Task: estimate the DFT-r2SCAN result for Co2SeS3 (Pm).
Answer: cell volume (6 atoms) 90.96 Å³

Q: What does DFT-r2SCAN give for Ti3CrC4 (Cmmm)?
A: The cell volume V (16 atoms) is 157.0 Å³ and the volume per atom is 9.811 Å³.

Task: estimate the DFT-r2SCAN result for AlTaO4 (Cmmm).
Answer: unit cell volume (12 atoms) 124.0 Å³

Q: What does DFT-HSE06 give for CdGa2O4 (cadmium gallium oxide) (Pnma)?
A: The unit cell volume is 285.9 Å³, the number of atoms in the cell is 28 and the volume per atom is 10.21 Å³.

Q: What does DFT (LDA) give for Sn3PtTe8 (C2/m)?
A: The cell volume (24 atoms) is 683.0 Å³.

Task: estimate the SCAN result for pyrite-type silicon(IV) oxide (Pa-3).
Answer: volume of the unit cell 87.48 Å³ and number of formula units Z 4

Q: What does DFT-PBEsol give for SrSnF6 (Fm-3m)?
A: The unit cell volume is 667.9 Å³ and the number of atoms in the cell is 32.

Task: estimate the DFT-r2SCAN result for NaCa2C6S2 (R3m).
Answer: unit-cell volume (hexagonal axes, Z = 3) 507.9 Å³ and volume per atom 15.39 Å³

Task: estimate the DFT-HSE06 result for Ba3Hf2PbO9 (P-3m1).
Answer: cell volume V (Z = 1) 220.9 Å³

Task: estimate the r2SCAN+rVV10 result for Ba2AgAlS4 (P-1).
Answer: cell volume (16 atoms) 405.9 Å³

Q: What does DFT-r2SCAN give for Sc2InN (Cmcm)?
A: The conventional cell volume is 269.6 Å³ and the number of atoms in the cell is 16.

Q: What does DFT-PBE give for WN (tungsten mononitride) (P6_3/mmc)?
A: The cell volume is 41.20 Å³ and the number of formula units Z is 2.